DFT results

compound & symmetry & theory & result \\
\hline
NaK3S2 & P-4m2, #115 & MACE-MPA-0 (machine-learned potential) & Hill-averaged shear modulus GH 7.82 GPa; Young's modulus (Voigt–Reuss–Hill average) 20.30 GPa; elastic stiffness c11 29.78 GPa; elastic stiffness c12 17.06 GPa; elastic stiffness c13 7.35 GPa; elastic stiffness c33 28.99 GPa \\
Ti8FeZn3 & P4/mmm, #123 & DFT (r2SCAN) & electric field gradient Vzz at Fe -0.31 ×10²¹ V/m²; iron electric field gradient (EFG) asymmetry parameter 0.00 \\
CsGaSbH & P3m1, #156 & TASK & conduction-band effective mass 0.09 m_e \\
TlF & P4/nmm & r2SCAN+rVV10 and r2SCAN & frequency of the most intense IR-active phonon 87 1/cm; infrared intensity IIR of the strongest IR-active phonon 362 km/mol; sum of IR intensities 604 km/mol; largest ωLO among the polar modes 346 1/cm \\